{"compound": "KAgH3", "space_group": "No. 221", "method": "r2SCAN", "E_form [eV per atom]": -0.01}
{"compound": "inverse perovskite Ca3SnO", "method": "HSE06", "computed band gap [eV]": 0.37}
{"compound": "defect chalcopyrite HgAl2S4", "method": "PET-OMAD-S (machine-learned potential)", "Hill shear modulus [GPa]": 22.62, "Young's modulus (Voigt–Reuss–Hill average) [GPa]": 57.12, "elastic stiffness coefficient c11 [GPa]": 59.32, "elastic stiffness coefficient c12 [GPa]": 28.18, "elastic stiffness coefficient c13 [GPa]": 32.13, "elastic stiffness coefficient c33 [GPa]": 57.63}
{"compound": "Li2Cu2GeO5", "space_group": "C2", "method": "a test of r²SCAN's magnetic order (no splitting calculated)", "HSE06-calculated average altermagnetic (AM) splitting of opposite-spin bands [eV]": 0.000}